First-principles data

## tetragonal Ti₂AlC (space group P4/nmm, no. 129)
r2SCAN results
unit cell volume: 107.7 Å³
number of formula units Z: 2

## Ni3InSn2 (space group P6/mmm)
vdW-DF-cx results
unit cell volume (Z = 1): 103.7 Å³
volume per atom: 17.28 Å³

## NiFe (space group Pm-3m)
PBEsol results
unit-cell volume (Z = 1): 22.11 Å³
volume per atom: 11.05 Å³

## rhombohedral CuGePSe (space group R3m, no. 160)
HSE06 results
unit cell volume (hexagonal axes, Z = 3): 245.5 Å³
volume per atom: 20.46 Å³

## In4Al2NSbAs4 (space group Pm)
PET-MAD-S 1.6 (machine-learned potential) results
volume of the conventional unit cell: 299.3 Å³
number of formula units Z: 1
volume per atom: 24.94 Å³

## cubic WBe₂ (space group Fd3̄m, no. 227)
r2SCAN results
unit-cell volume: 249.1 Å³
number of formula units Z: 8

## rhombohedral NiSnF₆ (space group R3̄, no. 148)
r2SCAN+U results
volume of the unit cell (hexagonal axes): 310.6 Å³
number of formula units Z: 3

## monoclinic BaSrSbVO₆ (space group Pm, no. 6)
PBEsol results
conventional cell volume: 164.4 Å³
number of formula units Z: 1

## zinc-blende lithium fluoride
MACE-MPA-0 (machine-learned potential) results
unit-cell volume: 87.01 Å³
number of atoms in the cell: 8
volume per atom: 10.88 Å³

## tetragonal LiCd₂InS₄ (space group I4̄2m, no. 121)
PBEsol results
cell volume V (Z = 2): 377.0 Å³
volume per atom: 23.56 Å³

## tetragonal RbMg₄PAs₂ (space group P4/mmm, no. 123)
LDA results
volume of the unit cell (Z = 1): 190.5 Å³
volume per atom: 23.82 Å³

## rhombohedral Mo₆Cu₇ (space group R3̄m, no. 166)
LDA results
unit cell volume (hexagonal axes, 39 atoms): 494.9 Å³
volume per atom: 12.69 Å³

## orthorhombic Tl₃AsS₄ (space group Pnma, no. 62)
BLYP results
remark: it relaxed far from the starting structure
unit-cell volume: 1151 Å³
number of formula units Z: 4

## orthorhombic Cs₂HgBr (space group Cmcm, no. 63)
BEEF-vdW results
unit cell volume (Z = 4): 896.2 Å³

## monoclinic Ga₃Al₂As₂Sb₃ (space group Cm, no. 8)
PET-OMat-S (machine-learned potential) results
conventional cell volume: 547.4 Å³
number of formula units Z: 2

## orthorhombic PdCoSi₂ (space group Pmc2₁, no. 26)
PBE results
cell volume V (8 atoms): 106.3 Å³

## AlBN2 (space group R3m)
r2SCAN results
cell volume V (hexagonal axes, 12 atoms): 98.47 Å³

## monoclinic Y₃In₄Al₂ (space group C2/m, no. 12)
HSE06 results
conventional cell volume: 425.9 Å³
number of atoms in the cell: 18
volume per atom: 23.66 Å³

## tetragonal Au₅Zn₄Sn (space group P4/mmm, no. 123)
PBEsol results
unit cell volume: 165.1 Å³
number of formula units Z: 1

## monoclinic CuZr₃S₆ (space group Cm, no. 8)
r2SCAN results
unit cell volume (Z = 4): 827.6 Å³

## trigonal ScZrTaO₆ (space group P3̄1c, no. 163)
r2SCAN results
unit cell volume: 219.8 Å³
number of formula units Z: 2

## orthorhombic cesium difluorophosphate (CsPO₂F₂) (space group Pnma, no. 62)
r2SCAN0 results
unit cell volume (Z = 4): 455.5 Å³

## YZr2Pb (space group Cmcm)
r2SCAN results
unit cell volume: 419.8 Å³
number of atoms in the cell: 16

## cubic Ru₂TiGe (space group Fm3̄m, no. 225)
r2SCAN+rVV10 results
volume of the conventional unit cell: 218.6 Å³
number of atoms in the cell: 16
volume per atom: 13.66 Å³